Q: What does DFT (LDA) give for anatase TiO₂?
A: The volume of the unit cell is 132.3 Å³ and the number of atoms in the cell is 12.

Task: estimate the r²SCAN+rVV10 result for Cs2NaCuCl6 (Fm-3m).
Answer: volume of the conventional unit cell (Z = 4) 1059 Å³